| Crystal | Symmetry | Theory | Absorption of a small sphere in water (400 to 700 nm) [μm²/μm³] | Absorption of a small sphere in water (700 to 1350 nm) [μm²/μm³] |
|---|---|---|---|---|
| La2RhIn8 | P4/mmm, no. 123 | r²SCAN | 17 | 4.1 |
| NiZn3 | P6_3/mmc, no. 194 | r²SCAN | 16 | 4.5 |
| Ca5Ag4Ge | P4/mmm, no. 123 | r²SCAN | 42 | 5.1 |
| Sr8PdGe2 | C2/m, no. 12 | r²SCAN | 24 | 7.8 |
| Tc2P3 | C2/m, no. 12 | r²SCAN | 6.7 | 4.2 |
| Er | P63/mmc | r²SCAN | 16 | 5.8 |
| InGa4Al | C2/m, no. 12 | r²SCAN | 7.4 | 2.4 |
| LaPdPt | Imma, no. 74 | r²SCAN | 13 | 4.7 |
| Ba2In6Ga3 | P-62m, no. 189 | r²SCAN | 11 | 3.1 |
| Y4MgZn2Ga | R-3m | r²SCAN | 15 | 5.6 |
| Ca2Rh12Si7 | P-3 | r²SCAN | 17 | 4.6 |
| NbBi | Pmma, no. 51 | r2SCAN+rVV10 | 11 | 4.0 |
| Y2RhAgAl4 | Amm2, no. 38 | r²SCAN | 17 | 5.1 |
| Ba2In2Sn2As | C2/m, no. 12 | r²SCAN | 16 | 4.9 |
| Pt5AgP | P4/mmm, no. 123 | r²SCAN | 16 | 4.4 |
| CuZn2Al | Pmmn, no. 59 | r²SCAN | 6.0 | 3.4 |
| Sc5CO5 | C2/m, no. 12 | r²SCAN | 6.9 | 23 |
| Sc8CSe3S4 | R-3m, no. 166 | r²SCAN | 24 | 14 |
| Mo2Ni6Rh | C2/m, no. 12 | r²SCAN | 7.0 | 2.3 |
| ScMgPtZn | F-43m, no. 216 | r²SCAN | 27 | 4.0 |
| LaTc2Si2B | P4/mmm, no. 123 | r²SCAN | 15 | 4.9 |
| Y2PtGa3 | Fmmm, no. 69 | r²SCAN | 19 | 6.2 |
| Co3Pt | Pmm2, no. 25 | r²SCAN | 11 | 3.2 |
| ordered Hf0.75Zr0.25N | P6_3/mmc, no. 194 | r²SCAN | 42 | 3.2 |